formula; symmetry; method; V/N [Å^3/atom]
Cs3Sr2CaF9; P-3m1; r2SCAN meta-GGA; 20.5